CsSrI3 (space group Cmcm)
functional: r2SCAN+rVV10
field gradient Vzz (Cs): 1.78 ×10²¹ V/m²
field gradient's asymmetry (Cs): 0.26
quadrupole coupling size (Cs): 0.148 MHz
highest NQR line (Cs): 0.031 MHz
field gradient Vzz (Sr): 1.14 ×10²¹ V/m²
field gradient's asymmetry (Sr): 0.02

rhombohedral AtBrK₂ (space group R-3m, #166)
functional: r2SCAN+rVV10
field gradient Vzz (Br): -2.30 ×10²¹ V/m²
field gradient's asymmetry (Br): 0.00
quadrupole coupling size (Br): 17.2 MHz
highest NQR line (Br): 8.59 MHz

orthorhombic ordered Ba₀.₅Sr₀.₅In₂ (space group Imm2, #44)
functional: r2SCAN meta-GGA
field gradient Vzz (Ba): 4.73 ×10²¹ V/m²
field gradient's asymmetry (Ba): 0.00
quadrupole coupling size (Ba): 27.0 MHz
highest NQR line (Ba): 13.5 MHz
field gradient Vzz (Sr): 1.42 ×10²¹ V/m²
field gradient's asymmetry (Sr): 0.08

monoclinic Ir₂NZr₆ (space group P2₁/c, #14)
functional: r2SCAN meta-GGA
field gradient Vzz (N): 0.70 ×10²¹ V/m²
field gradient's asymmetry (N): 0.96
quadrupole coupling size (N): 0.346 MHz
highest NQR line (N): 0.343 MHz

orthorhombic Na₂O₂Pt (space group Immm, #71)
functional: r2SCAN meta-GGA
field gradient Vzz (Na): -1.92 ×10²¹ V/m²
field gradient's asymmetry (Na): 0.14
quadrupole coupling size (Na): 4.82 MHz
highest NQR line (Na): 2.42 MHz
field gradient Vzz (O): -10.4 ×10²¹ V/m²
field gradient's asymmetry (O): 0.59

Cs3K2ScF9 (space group P-3m1)
functional: r2SCAN meta-GGA
field gradient Vzz (K): -0.85 ×10²¹ V/m²
field gradient's asymmetry (K): 0.00
quadrupole coupling size (K): 1.24 MHz
highest NQR line (K): 0.618 MHz
field gradient Vzz (Sc): -0.02 ×10²¹ V/m²

monoclinic Ba₃PSb (space group P2₁/c, #14)
functional: r2SCAN+rVV10
field gradient Vzz (Sb): -3.61 ×10²¹ V/m²
field gradient's asymmetry (Sb): 0.70
quadrupole coupling size (Sb): 47.3 MHz
highest NQR line (Sb): 13.2 MHz
field gradient Vzz (P): 2.15 ×10²¹ V/m²
field gradient's asymmetry (P): 0.72

monoclinic C₁₂H₁₇NO₇ (space group C2, #5)
functional: r2SCAN+rVV10
field gradient Vzz (N): -8.65 ×10²¹ V/m²
field gradient's asymmetry (N): 0.31
quadrupole coupling size (N): 4.28 MHz
highest NQR line (N): 3.54 MHz

triclinic C₂₂H₁₆N₂ (space group P-1, #2)
functional: r2SCAN+rVV10
field gradient Vzz (N): -9.27 ×10²¹ V/m²
field gradient's asymmetry (N): 0.29
quadrupole coupling size (N): 4.58 MHz
highest NQR line (N): 3.76 MHz

orthorhombic Fe₄Sn₆Sr (space group Fmm2, #42)
functional: r2SCAN meta-GGA
field gradient Vzz (Sr): 2.60 ×10²¹ V/m²
field gradient's asymmetry (Sr): 0.11
quadrupole coupling size (Sr): 19.2 MHz
highest NQR line (Sr): 3.19 MHz

Na3Sc2AlO6 (space group C2/m)
functional: r2SCAN meta-GGA
field gradient Vzz (Sc): 3.34 ×10²¹ V/m²
field gradient's asymmetry (Sc): 0.04
quadrupole coupling size (Sc): 17.7 MHz
highest NQR line (Sc): 3.80 MHz
field gradient Vzz (Al): 0.40 ×10²¹ V/m²
field gradient's asymmetry (Al): 0.60

trigonal Br₂O₂Rb₂ (space group P-3m1, #164)
functional: r2SCAN+rVV10
field gradient Vzz (Rb): -1.22 ×10²¹ V/m²
field gradient's asymmetry (Rb): 0.02
quadrupole coupling size (Rb): 3.95 MHz
highest NQR line (Rb): 1.97 MHz
field gradient Vzz (Br): 0.34 ×10²¹ V/m²
field gradient's asymmetry (Br): 0.08

monoclinic AsSc₃Te₂ (space group C2/m, #12)
functional: r2SCAN meta-GGA
field gradient Vzz (As): 0.20 ×10²¹ V/m²
field gradient's asymmetry (As): 0.59
quadrupole coupling size (As): 1.47 MHz
highest NQR line (As): 0.778 MHz

trigonal Br₆LiSnTl (space group P-31c, #163)
functional: r2SCAN+rVV10
field gradient Vzz (Li): 0.008 ×10²¹ V/m²
field gradient's asymmetry (Li): 0.00
quadrupole coupling size (Li): 0.0075 MHz
highest NQR line (Li): 0.0037 MHz
field gradient Vzz (Tl): -4.05 ×10²¹ V/m²
field gradient's asymmetry (Tl): 0.00

Na2LiCrF6 (space group P21/c)
functional: r2SCAN+U
field gradient Vzz (Na): -0.58 ×10²¹ V/m²
field gradient's asymmetry (Na): 0.31
quadrupole coupling size (Na): 1.45 MHz
highest NQR line (Na): 0.737 MHz
field gradient Vzz (Li): 0.016 ×10²¹ V/m²
field gradient's asymmetry (Li): 0.84

rhombohedral H₆Rb₄Ru (space group R-3c, #167)
functional: r2SCAN meta-GGA
field gradient Vzz (Ru): -0.26 ×10²¹ V/m²
field gradient's asymmetry (Ru): 0.00
quadrupole coupling size (Ru): 2.92 MHz
highest NQR line (Ru): 0.876 MHz
field gradient Vzz (H): 0.77 ×10²¹ V/m²
field gradient's asymmetry (H): 0.06